Computed values

| Formula | Symmetry | Theory | Remark | Result |
|---|---|---|---|---|
| Ge7Si9 | Pm | r²SCAN | - | ε<sub>inf</sub> 13.1; ionic permittivity 0.02; real part of the refractive index 3.61; birefringence δ 0.008; R (below E<sub>g</sub>) 0.321; α<sub>e</sub> 64.8 Å³ per formula unit |
| orthorhombic O<sub>5</sub>PRbV | P2<sub>1</sub>2<sub>1</sub>2<sub>1</sub>, orthorhombic | HSE | - | ε<sub>inf</sub> 2.57; real part of the refractive index 1.60; birefringence δ 0.094; R (below E<sub>g</sub>) 0.054; α<sub>e</sub> 10.3 Å³ per formula unit |
| tetragonal Be<sub>4</sub>CdTe<sub>5</sub> | I-4m2, tetragonal | HSE | - | ε<sub>inf</sub> 6.94; real part of the refractive index 2.63; birefringence δ 0.037; R (below E<sub>g</sub>) 0.202; α<sub>e</sub> 39.0 Å³ per formula unit |
| NaMo6Cl13 | P-1 | HSE | - | ε<sub>inf</sub> 3.89; real part of the refractive index 1.97; birefringence δ 0.082; R (below E<sub>g</sub>) 0.107; α<sub>e</sub> 55.7 Å³ per formula unit |
| Ba4Sr2Lu3Bi3O18 | Cm | r²SCAN | - | ε<sub>inf</sub> 4.54; frequency of the lowest Γ-point optical mode 10 cm⁻¹; wavenumber of the highest vibrational mode at the Brillouin zone center with TO–LO splitting 687 cm⁻¹ |
| monoclinic BiS<sub>6</sub>Y<sub>3</sub> | P2<sub>1</sub>/m, monoclinic | r²SCAN | has imaginary modes | ε<sub>inf</sub> 7.45; real part of the refractive index 2.73; birefringence δ 0.166; R (below E<sub>g</sub>) 0.215; α<sub>e</sub> 39.2 Å³ per formula unit; highest longitudinal-optic (LO) polar mode frequency 349 cm⁻¹ |
| orthorhombic CH<sub>5</sub>MnO<sub>4</sub>P | Pnma, orthorhombic | HSE | - | ε<sub>inf</sub> 2.47; real part of the refractive index 1.57; birefringence δ 0.029; R (below E<sub>g</sub>) 0.049; α<sub>e</sub> 9.28 Å³ per formula unit |
| MgBeSe2 | Cm | r²SCAN | - | ε<sub>inf</sub> 4.94; ionic permittivity 2.72; real part of the refractive index 2.22; birefringence δ 0.012; R (below E<sub>g</sub>) 0.144; α<sub>e</sub> 11.6 Å³ per formula unit |
| orthorhombic InNbO<sub>4</sub> | Pnc2, orthorhombic | r²SCAN | - | ε<sub>inf</sub> 4.82; ionic permittivity 14.3; real part of the refractive index 2.20; birefringence δ 0.128; R (below E<sub>g</sub>) 0.140; α<sub>e</sub> 9.76 Å³ per formula unit |
| Y3ONSe2 | C2/m | HSE | - | ε<sub>inf</sub> 5.67; real part of the refractive index 2.38; birefringence δ 0.073; R (below E<sub>g</sub>) 0.167; α<sub>e</sub> 21.1 Å³ per formula unit |
| monoclinic AlInS<sub>2</sub> | C2/c, monoclinic | r²SCAN and r²SCAN+rVV10 | - | ε<sub>inf</sub> 8.96; real part of the refractive index 2.99; birefringence δ 1.195; R (below E<sub>g</sub>) 0.249; α<sub>e</sub> 16.5 Å³ per formula unit; highest longitudinal-optic (LO) polar mode frequency 481 cm⁻¹ |
| CuC3N3H4Cl | P-1 | r²SCAN and r²SCAN+rVV10 | - | ε<sub>inf</sub> 3.26; ionic permittivity 1.17; real part of the refractive index 1.81; birefringence δ 0.323; R (below E<sub>g</sub>) 0.082; α<sub>e</sub> 13.2 Å³ per formula unit |
| trigonal AlFeO<sub>6</sub>Te | P-31c, trigonal | HSE | - | ε<sub>inf</sub> 4.29; real part of the refractive index 2.07; birefringence δ 0.018; R (below E<sub>g</sub>) 0.121; α<sub>e</sub> 11.5 Å³ per formula unit |
| Ca5CuO6 | C2/m | r²SCAN and HSE06 | - | ε<sub>inf</sub> 3.69; ionic permittivity 18.9; real part of the refractive index 1.92; birefringence δ 0.038; R (below E<sub>g</sub>) 0.100; α<sub>e</sub> 17.7 Å³ per formula unit |
| BaHfGeO5 | C2/c | r²SCAN | - | ε<sub>inf</sub> 3.61; ionic permittivity 13.1; real part of the refractive index 1.90; birefringence δ 0.063; R (below E<sub>g</sub>) 0.096; α<sub>e</sub> 13.2 Å³ per formula unit |
| monoclinic LaP<sub>5</sub> | P2<sub>1</sub>/m, monoclinic | r²SCAN | - | ε<sub>inf</sub> 12.0; ionic permittivity 4.02; real part of the refractive index 3.47; birefringence δ 0.215; R (below E<sub>g</sub>) 0.305; α<sub>e</sub> 24.7 Å³ per formula unit |